With r2SCAN meta-GGA, we obtain for Y₂MoSiO₈ [#82] (remark: signs depend on the cell's orientation) a r41 (ionic) of -2.01 pm/V, a r63 (ionic) of -1.41 pm/V, a r51 (ionic) of 0.90 pm/V and a r13 (ionic) of 0.60 pm/V.